First-principles data

| compound | space group | functional | result |
|---|---|---|---|
| Be5Se2Te3 | I-4m2 | r²SCAN | unit cell volume (20 atoms) 407.7 Å³; volume per atom 20.39 Å³ |
| F1 S2 Sn1 Sr1 | P4/nmm | r²SCAN | unit cell volume (Z = 2) 214.5 Å³ |